Hg2Zn4TeSSe4 [C2, no. 5] was studied in DFT-HSE06, where its unit cell volume equals 610.9 Å³ and its number of atoms in the cell equals 24.
YZr2Rh3 [P4/mmm] was studied in DFT (LDA), where its conventional cell volume (Z = 1) equals 105.9 Å³ and its volume per atom equals 17.65 Å³.
BaSnF6 [R-3, no. 148] was studied in MACE-MPA-0 (machine-learned potential) (remark: doubtful), where its unit-cell volume (hexagonal axes) equals 593.5 Å³, its number of atoms in the cell equals 24 and its volume per atom equals 24.73 Å³.
Sr2CuO4 [I4/mmm, no. 139] was studied in DFT-HSE06, where its unit cell volume (14 atoms) equals 181.5 Å³.
TiMo3CN3 [P3m1] was studied in PET-OMAD-S (machine-learned potential), where its volume of the conventional unit cell equals 78.59 Å³ and its number of atoms in the cell equals 8.
Na2Li2HfS2O2 [C2/m, no. 12] was studied in DFT-HSE06, where its cell volume (Z = 2) equals 266.9 Å³ and its volume per atom equals 14.83 Å³.
Li2MgPuS4 [P2/m, no. 10] was studied in DFT-r2SCAN, where its unit cell volume equals 153.6 Å³ and its number of formula units Z equals 1.
VSn3Se8 [P-3m1, no. 164] was studied in r²SCAN+D3(BJ), where its unit cell volume (12 atoms) equals 294.9 Å³.